Computed values

1. NiPtF6 (space group R-3): HSE06 hybrid DFT (remark: without LO-TO splitting) highest Γ-point phonon frequency 641 cm⁻¹
2. Sr2CaWN4 (space group Pmn21): r2SCAN shifted to the HSE06 gap na(589 nm) 2.31, refractive index along the b axis at 589 nm 2.30, refractive index for 589 nm light polarised parallel to the c-axis 2.28
3. Ni2Al2Si (space group P-3m1), double counting: fixed, bands: pbesol, kelvin: 600: PBEsol+DMFT at 600 K with a fixed double counting, paramagnetic energy gap from paramagnetic DMFT 0.0 eV, m*/m_DFT from DMFT 1.10, electronic specific heat coefficient γ per formula unit from dynamical mean-field theory 3.1 mJ/(mol K²), maximum persistent local moment μ_loc (one Cartesian component, paramagnetic DMFT) 0.00 Bohr magnetons, maximum instantaneous local moment along a single axis (DMFT) 0.95 Bohr magnetons
4. BSe, sheet, two layers, turned 180°, Se over B: rVV10 bilayer E_bind per unit area 0.345 J m-2
5. Na2ThP2 (space group P-3m1): LDA+SOC min. optical phonon freq. at Γ (imag. as negative) 126.2 cm⁻¹
6. spinel CdFe2O4 (space group Fd-3m): PBE+U m_spin(Fe) 3.92 Bohr magnetons
7. NiPd3Si4 (space group P21/m): r2SCAN meta-GGA Drude plasma frequency calculated with r2SCAN 5.08 eV, line resistivity at 8 nm linewidth and 300 K (square cross-section, r2SCAN) 21.3 uOhm cm, resistivity due to phonon scattering at 77 K, calculated with Ziman's formula 2.52 uOhm cm, Drude momentum relaxation time at T = 300 K calculated with r²SCAN 11.4 fs, r2SCAN phonon-limited TCR at 300 K 0.370 % per K, maximum-to-minimum directional resistivity ratio from the r²SCAN functional 1.44
8. Ca2Pd4Ga3Ge (space group P-4m2): r2SCAN meta-GGA average QTAIM charge of Ca 1.45 e, average QTAIM charge of Pd -0.88 e, average QTAIM charge of Ga 0.23 e, average QTAIM charge of Ge -0.05 e
9. bis(methylammonium) hexafluorosilicate (space group C2/c): GW (G0W0 from r2SCAN) computed minimum direct energy gap 11.32 eV
10. Al5As3Se3 (space group Cm), carriers: both: PBEsol, with HSE06's band energies (remark: not converged) hole mobility μh along the most favorable axis, calculated with full matrix elements 24 cm²/Vs
11. Al4AsSb3 (space group P3m1), (11-20) surface, 10.6 Å film: HSEsol conduction band minimum below the vacuum level 3.8 eV
12. Cs2UO2(NO3)4 (space group P21/c): r2SCAN+rVV10 modulus of elasticity in shear 11 GPa, E-modulus 28 GPa
13. C4H3N3O4Zn (space group Pca21): r2SCAN+rVV10 in-plane electron effective mass 21 m_e, n-type DOS effective mass 15 m_e, effective DOS Nc (T = 300 K) 1.4e+21 cm⁻³, gap to the next-higher conduction band 0.00 eV, effective mass of holes 6.2 m_e, mh* (∥ layers) 4.4 m_e
14. AlCr2VO6 (space group R3): r2SCAN+U shifted to the HSE06 gap zero-frequency electronic refractive index 2.14, optical permittivity ε_opt 4.56, 589 nm refractive index 2.20, optical birefringence (λ → ∞) 0.001, Δn at 589 nm 0.002, Abbe's number 23
15. Cd(XeF2)(BF4)2 (space group P21/c): r2SCAN+rVV10 C44 18.0 GPa, C55 12.2 GPa, C66 15.5 GPa, C15 2.5 GPa, C25 -2.7 GPa, C35 -6.3 GPa
16. ScIr2AuB2 (space group Cmmm): optB86b-vdW (remark: doubtful: it includes the strain energy of another functional's geometry) heat of formation -0.3 eV atom⁻¹
17. Na2NiO2 (space group Immm), Al(Ni) defect, with 25% aluminum and -0.5% equibiaxial strain parallel to (100) in the ordered crystal's frame: DFT (PBEsol) lattice parameter along the a axis 2.874 Å, b lattice parameter 4.542 Å, c lattice constant 9.367 Å, average bond length at the dopant site (4 nearest neighbors) 1.833 Å, relative change in volume per atom 1.226 %
18. C20H14CuN10O14S4 (space group P-1): r2SCAN+rVV10 Cu local moment 0.67 Bohr magnetons
19. MgMoS4 (space group P-42m): vdW-DF3-opt2 computed Eg 0.5 eV
20. ZrPdPtAu (space group I-4m2): r2SCAN meta-GGA PDOS(EF) of zirconium 4d orbitals per eV per atom of Zr 0.58, PDOS(EF) of palladium 4d orbitals per eV per atom of Pd 0.086, PDOS(EF) of platinum 5d orbitals per eV per atom of Pt 0.10, PDOS(EF) of gold 5d orbitals per eV per atom of Au 0.070
21. distrontium rhodate (space group I41/acd), V(O)^{×} defect, 16f (0.2, 0.45, 0.12), under oxygen-rich growth conditions: r2SCAN meta-GGA unrelaxed formation energy E_f 3.16 eV, change in total magnetic moment 0.0 Bohr magnetons
22. scandium oxide chloride (space group Pmmn), F(O) defect: r2SCAN+rVV10 with HSE06 band edges (remark: further charges may be stable) charge-state transition level (0/+) referenced to the VBM 4.78 eV, charge-state transition level (0/+) under the CBM 1.22 eV
23. C54 RuAl2, at 8 GPa: DFT-LDA (remark: without LO-TO splitting) highest Γ-point phonon frequency 501 cm⁻¹
24. InGa3AlAs2Sb3 (space group Cm), at 4.5 GPa: r2SCAN meta-GGA (remark: without LO-TO splitting) highest Γ-point phonon frequency 353 cm⁻¹